At the r²SCAN with spin–orbit coupling level, Cr3Rh4Si (space group I4/mmm) shows a MAE/V of -2.35 MJ/m³ and a magnetic anisotropy energy (MAE) of -0.52 meV per magnetic atom.

According to r²SCAN with spin–orbit coupling, FeNi3Cu (space group P21/m) has a MAE/V of 0.13 MJ/m³, a magnetic anisotropy energy (MAE) of 0.011 meV per magnetic atom, an anisotropy field of 0.32 T, a magnetic hardness parameter √(K/(μ₀M_s²)) of 0.40, a BH_max limit of 173 kJ/m³ and a magnetization due to electron spin of 1.00 T.

At the r²SCAN with spin–orbit coupling level, Sc6FeCo (space group I4/mmm) shows a MAE/V of 0.061 MJ/m³, a magnetic anisotropy energy (MAE) of 0.031 meV per magnetic atom, an anisotropy field of 0.70 T, a magnetic hardness parameter √(K/(μ₀M_s²)) of 1.26, a BH_max limit of 10 kJ/m³ and a magnetization due to electron spin of 0.22 T.

At the r²SCAN with spin–orbit coupling level, Zr6Mn7 (space group C2/m) shows a MAE/V of 0.28 MJ/m³, a magnetic anisotropy energy (MAE) of 0.057 meV per magnetic atom, an anisotropy field of 2.0 T, a magnetic hardness parameter √(K/(μ₀M_s²)) of 1.71, a BH_max limit of 24 kJ/m³ and a magnetization due to electron spin of 0.34 T.